r2SCAN+rVV10 predicts that Ca5Sn3S11 (P-1) has an electrons per atom (filled shells, Sn 5s) of 1.2, a band centre from the valence band top (filled shells, Sn 5s) of -8.16 eV, an electrons per atom (filled shells, Sn 5p) of 2.0, an electrons per atom (filled shells, S 3p) of 5.0 and a band centre from the valence band top (filled shells, S 3p) of -1.73 eV.
r2SCAN+U gives CoMn(PO4)2 (P1) an electrons per atom (filled shells, Co 3d) of 7.0, a band centre from the valence band top (filled shells, Co 3d) of -3.85 eV, an electrons per atom (filled shells, Mn 3d) of 4.8, a band centre from the valence band top (filled shells, Mn 3d) of -4.75 eV, an electrons per atom (filled shells, P 3p) of 1.0 and a band centre from the valence band top (filled shells, P 3p) of -6.08 eV.
r2SCAN gives Ti5ZnSb3 (P6_3/mcm) an electrons per atom (filled shells, Ti 3d) of 3.2, a band centre from the Fermi level (filled shells, Ti 3d) of -1.69 eV, an electrons per atom (filled shells, Zn 3d) of 9.9, a band centre from the Fermi level (filled shells, Zn 3d) of -7.61 eV, an electrons per atom (filled shells, Sb 5s) of 1.5 and a band centre from the Fermi level (filled shells, Sb 5s) of -10.58 eV.
r2SCAN+U predicts that MnInF3 (Pm-3m) has an electrons per atom (filled shells, Mn 3d) of 5.1, a band centre from the valence band top (filled shells, Mn 3d) of -1.50 eV, an electrons per atom (filled shells, In 5s) of 1.9, a band centre from the valence band top (filled shells, In 5s) of -1.41 eV, an electrons per atom (filled shells, In 5p) of 0.5 and a band centre from the valence band top (filled shells, In 5p) of -4.07 eV.
r2SCAN+rVV10 gives Fr2CuCrS4 (Fddd) an electrons per atom (filled shells, Cu 3d) of 9.6, a band centre from the Fermi level (filled shells, Cu 3d) of -2.69 eV, an electrons per atom (filled shells, Cr 3d) of 4.9, a band centre from the Fermi level (filled shells, Cr 3d) of -3.04 eV, an electrons per atom (filled shells, S 3p) of 4.8 and a band centre from the Fermi level (filled shells, S 3p) of -2.92 eV.
r2SCAN predicts that Ba3Rh2ZrO9 (P6_3/mmc) has an electrons per atom (filled shells, Ba 5p) of 5.9, a band centre from the Fermi level (filled shells, Ba 5p) of -11.65 eV, an electrons per atom (filled shells, Rh 4d) of 7.0, a band centre from the Fermi level (filled shells, Rh 4d) of -3.66 eV, an electrons per atom (filled shells, Zr 4d) of 1.9 and a band centre from the Fermi level (filled shells, Zr 4d) of -4.03 eV.
r2SCAN+rVV10 gives FrTlH (R-3m) an electrons per atom (filled shells, Tl 6s) of 1.5, a band centre from the Fermi level (filled shells, Tl 6s) of -6.37 eV, an electrons per atom (filled shells, Tl 6p) of 2.0, a band centre from the Fermi level (filled shells, Tl 6p) of -2.57 eV, an electrons per atom (filled shells, H 1s) of 1.3 and a band centre from the Fermi level (filled shells, H 1s) of -3.56 eV.
r2SCAN gives SrMg3Cu2 (P6/mmm) an electrons per atom (filled shells, Cu 3d) of 9.9 and a band centre from the Fermi level (filled shells, Cu 3d) of -2.96 eV.
r2SCAN+rVV10 predicts that CdSb2 (P43212) has an electrons per atom (filled shells, Cd 4d) of 10, a band centre from the valence band top (filled shells, Cd 4d) of -8.58 eV, an electrons per atom (filled shells, Sb 5s) of 1.7, a band centre from the valence band top (filled shells, Sb 5s) of -9.09 eV, an electrons per atom (filled shells, Sb 5p) of 3.7 and a band centre from the valence band top (filled shells, Sb 5p) of -2.32 eV.
r2SCAN predicts that AuGeTe (Pca21) has an electrons per atom (filled shells, Au 5d) of 9.5, a band centre from the Fermi level (filled shells, Au 5d) of -5.26 eV, an electrons per atom (filled shells, Ge 4s) of 1.7, a band centre from the Fermi level (filled shells, Ge 4s) of -8.19 eV, an electrons per atom (filled shells, Ge 4p) of 2.5 and a band centre from the Fermi level (filled shells, Ge 4p) of -3.66 eV.
r2SCAN gives EuAsO2Br (P21/m) an electrons per atom (filled shells, Eu 5d) of 0.9, a band centre from the valence band top (filled shells, Eu 5d) of -5.61 eV, an electrons per atom (filled shells, Eu 4f) of 6.9, a band centre from the valence band top (filled shells, Eu 4f) of -0.14 eV, an electrons per atom (filled shells, As 4s) of 1.4 and a band centre from the valence band top (filled shells, As 4s) of -10.44 eV.
r2SCAN predicts that CoRu3As8 (P2/m) has an electrons per atom (filled shells, As 4p) of 3.3 and a band centre from the Fermi level (filled shells, As 4p) of -3.90 eV.